{"formula": "amorphous Si33Al28Mg23B16 oxynitride with 47% N", "xc": "r²SCAN+rVV10", "remark": "a learned potential made the glass", "Born effective charge averaged over Al atoms [e]": 2.71, "Born effective charge averaged over B atoms [e]": 2.03, "Born effective charge averaged over Mg atoms [e]": 2.06, "Born effective charge averaged over N atoms [e]": -2.22, "Born effective charge averaged over O atoms [e]": -1.92, "Born effective charge averaged over Si atoms [e]": 3.12}
{"formula": "K4ThMo4O16", "sg": "I41/a", "xc": "r2SCAN", "energy above hull (E_hull) [meV per atom]": 0.0, "cohesive energy of the solid [eV per atom]": 5.59, "ρ_calc [g/cm³]": 3.85, "formation energy E_f calculated with spin–orbit coupling (SOC) [eV per atom]": -2.502, "measured": "K4ThMo4O16 (tetragonal scheelite superstructure): density 3.89 g/cm³ (single crystal, from lattice constants, X-ray)"}
{"formula": "As2CdSr2", "sg": "Cmc21", "xc": "r²SCAN+rVV10 and r²SCAN", "remark": "signs depend on the cell's orientation", "piezoelectric coefficient d15 [pC/N]": -0.6, "piezoelectric coefficient d24 [pC/N]": -12.3, "piezoelectric coefficient d31 [pC/N]": -0.8, "piezoelectric coefficient d32 [pC/N]": -13.2, "piezoelectric coefficient d33 [pC/N]": 18.2}
{"formula": "Ba7Cu3H17", "sg": "P31c", "xc": "r2SCAN", "electron band mass [m0]": 1.40}
{"formula": "CHf2Zn", "case": "film with its surfaces parallel to the (10-10) planes, slab thickness of about 8 Å, indexed in the ordered cell, Zn atoms nearest the surface replaced with Sn", "xc": "PBEsol", "work function Φ [eV]": 4.07}
{"formula": "Ti12PdZn3", "sg": "P4/mmm", "xc": "r2SCAN", "magnetic moment per atom [Bohr magnetons per atom]": 0.10}
{"formula": "LaY2Mg5", "sg": "I4/mmm", "xc": "r2SCAN", "K0 [GPa]": 40}
{"formula": "Al2F11Sr2Tl", "sg": "I4/mmm", "xc": "r2SCAN", "⟨q_Bader⟩(Tl) [e]": 0.93, "⟨q_Bader⟩(Sr) [e]": 1.75, "⟨q_Bader⟩(Al) [e]": 2.63, "⟨q_Bader⟩(F) [e]": -0.88}
{"formula": "Sr(OH)Cl·4H2O", "sg": "P-1", "case": "conduction electrons", "xc": "r²SCAN+SOC", "peak τ-scaled power factor σS²/τ at 300 K [×10¹⁰ W/(m K² s)]": 3.0, "peak τ-scaled power factor σS²/τ at 600 K [×10¹⁰ W/(m K² s)]": 8.2, "peak τ-scaled power factor σS²/τ at 900 K [×10¹⁰ W/(m K² s)]": 15}
{"formula": "Mg2Pd5Au5", "sg": "C2/m", "xc": "r2SCAN", "volume [Å³ per atom]": 16.1}
{"formula": "CaNi2O6Pa", "sg": "P21", "xc": "r²SCAN+U", "magnetic moment per atom [Bohr magnetons per atom]": 0.10}
{"formula": "Heusler AlCu2Zr", "xc": "r2SCAN", "C11 [GPa]": 191, "C12 [GPa]": 117, "C44 [GPa]": 72.5}
{"formula": "CsHO7Si3", "sg": "P212121", "xc": "HSE06", "theoretical band-gap energy [eV]": 6.64}
{"formula": "Ag2AlBS4", "sg": "I-4", "case": "H_i", "xc": "HSE06", "(+1/−1) defect level above the top of the valence band [eV]": 1.50, "(+1/−1) defect level below the bottom of the conduction band [eV]": 1.73}
{"formula": "YRu2IrB", "sg": "P4/mmm", "case": "193Ir Mössbauer spectrum", "xc": "r2SCAN", "isomer shift at Ir nuclei with respect to a metallic Ir absorber [mm/s]": 0.41}
{"formula": "BeCd3Te4", "sg": "I-42m", "xc": "HSE06+SOC", "900 K thermoelectric power (TEP) without doping [uV/K]": -604}
{"formula": "AuNiPdTi", "sg": "I-4m2", "xc": "optPBE-vdW", "remark": "doubtful: it includes the strain energy of another functional's geometry", "E_f [eV per atom]": -0.45}
{"formula": "AgCuF8Ti", "sg": "P3m1", "case": "under an applied pressure of 12 GPa", "xc": "BEEF-vdW", "remark": "doubtful", "magnetic moment per atom [Bohr magnetons per atom]": 0.01}
{"formula": "Ce2F4Se", "sg": "R-3m", "xc": "r²SCAN+U", "K0 [GPa]": 101}
{"formula": "C6H18I4N2Pb", "sg": "P21/c", "xc": "r²SCAN shifted to the HSE06 gap+SOC", "refractive index n (λ → ∞)": 2.04, "high-frequency dielectric constant": 4.16, "index of refraction at 589 nm": 2.25, "Δn (long-wavelength limit)": 0.067, "optical birefringence at 589 nm": 0.160, "threshold energy for direct absorption of 1 per micrometer [eV]": 2.05}
{"formula": "Mn5GeSi2", "sg": "Amm2", "xc": "r2SCAN", "remark": "metallic, and in good metals electrons carry most of the heat", "ratio of bulk modulus to shear modulus": 1.74, "P-wave velocity VP [km s⁻¹]": 6.23, "transverse wave speed cT [km s⁻¹]": 3.55, "vm [km s⁻¹]": 3.95, "Debye temperature TD [K]": 499, "κL,min [W m⁻¹ K⁻¹]": 1.3}
{"formula": "O8P2RhSr", "sg": "C2/m", "xc": "r2SCAN", "E_f [eV per atom]": -2.26}
{"formula": "H5NO6PV", "sg": "Pca21", "xc": "r²SCAN+rVV10", "hole effective mass along c [m0]": 2.6, "m*h,a [m0]": 7.5, "mh* (∥ b) [m0]": 31}
{"formula": "cubic CoCr2O4(100) on a cubic SnF3(100) substrate", "xc": "r²SCAN+rVV10", "work of separation [J m⁻²]": 1.35, "shortest interatomic distance across the interface [angstrom]": 1.95}
{"formula": "BaRh3Si6", "sg": "Cmcm", "xc": "r2SCAN", "unscreened plasma energy of the conduction electrons [eV]": 2.61, "minimum unscreened plasma energy over polarizations [eV]": 1.35, "ħω of the lowest plasmon [eV]": 19.54, "solar absorptance of an opaque sample [%]": 52, "daylight transmittance of a 10 nm film [%]": 25, "width of the energy range where the principal components of Re ε differ in sign [eV]": 0.05}
{"formula": "La7O48RuSb8Ti8(10-11) surface", "sg": "P312", "xc": "r2SCAN", "remark": "may be polar", "surface energy σ [J m⁻²]": 0.88}
{"formula": "Ia-3 Lu2O3(110) on Ia-3 Dy2O3(110)", "xc": "r²SCAN+rVV10 with HSE06 band edges", "remark": "4f levels left out", "VBM of Lu2O3 relative to Dy2O3 [eV]": 0.0747, "CBM of Lu2O3 relative to Dy2O3 [eV]": 0.299}
{"formula": "Pd8SbAs2", "sg": "C2/m", "xc": "r2SCAN", "electronic DOS at the Fermi energy [per eV per atom]": 0.33}
{"formula": "tetragonal OPd", "case": "P_O, 1 out of 16", "xc": "r²SCAN+D3(BJ)-ATM", "substitution energy E_sub [eV]": 0.99}
{"formula": "Sr6CuBi2", "sg": "P-62m", "xc": "r²SCAN+rVV10", "energy above hull (E_hull) [meV per atom]": 86, "cohesive energy of the solid [eV per atom]": 2.90, "ρ_calc [g/cm³]": 4.98, "formation energy E_f calculated with spin–orbit coupling (SOC) [eV per atom]": -0.561}
{"formula": "ClPS2Sr4", "sg": "I4/mmm", "xc": "r²SCAN+SOC", "VB spin splitting [meV]": 0.00, "VB spin-splitting coefficient α [eV Å]": 0.00, "spin splitting ΔCB [meV]": 0.00, "coefficient α of the linear-in-k spin splitting in the conduction band [eV Å]": 0.00}
{"formula": "Pt2InGa", "sg": "Pmmn", "xc": "r²SCAN, for the best-conducting or the mean polarisation", "remark": "above a zero of ε1 at 9.46 eV that is too damped to count", "lowest plasmon excitation energy (polarization-averaged or polarized along the best-conducting direction) [eV]": 13.17}